First-principles data

chalcopyrite In0.5Ga0.5Sb / Meep, on r2SCAN+rVV10 with the gap of HSE06 / WGP ER (λ = 365 nm) 38.7 dB / TM transmittance of the wire-grid polarizer at 365 nm 60 %
defect chalcopyrite ZnGa2Se4 in I-4 / Meep, on r2SCAN with the gap of HSE06 / WGP ER (λ = 365 nm) 5.9 dB / TM transmittance of the wire-grid polarizer at 365 nm 87 %